Simulation summary

Task: estimate the BLYP result for PdSn (space group P63/mmc, No. 194).
Answer: volume of the conventional unit cell 90.12 Å³, number of atoms in the cell 4 and volume per atom 22.53 Å³

Q: What does GFN1-xTB (tight binding) give for Ge5C (space group P3m1, No. 156)?
A: The volume of the conventional unit cell (6 atoms) is 123.7 Å³.

Task: estimate the r²SCAN+U result for Ra2UHfO6 (space group Fm-3m).
Answer: volume of the conventional unit cell (Z = 4) 660.8 Å³

Q: What does DFT-r2SCAN give for Rb2EuP2O7 (space group C2/c, No. 15)?
A: The volume of the conventional unit cell is 779.5 Å³ and the number of atoms in the cell is 48.